RbMnTiCl6 (space group C2/c) was studied in r2SCAN + spin-orbit coupling, where its Ti orbital magnetic moment (spin quantization axis along [1 0 0.20]) equals -0.010 μ_B and its Ti orbital magnetic moment (spin quantization axis along [−0.96 0 1]) equals -0.016 μ_B.